- Bi12SnO20 in I23, interstitial Cl: the study of a defect (r2SCAN, against HSE06's band edges) energy of formation of the defect with the Fermi energy at the gap centre, in the growth limit that favours it 2.66 eV, midgap interstitial formation energy E_form relative to the elemental phase 0.91 eV
- Ba2BrCl3 in P-4m2, tetragonal: HSE06 theoretical direct band gap 6.45 eV, theoretical band gap including spin-orbit coupling 6.31 eV
- Cs(H3PO4)(H2PO4) in P21/c, monoclinic: r²SCAN elastic modulus c11 19.4 GPa, elastic modulus c12 9.8 GPa, elastic modulus c13 9.9 GPa, elastic modulus c22 39.6 GPa, elastic modulus c23 7.7 GPa, elastic modulus c33 65.7 GPa
- ZrNb8 in P-31m: r²SCAN theoretical E_gap 0.00 eV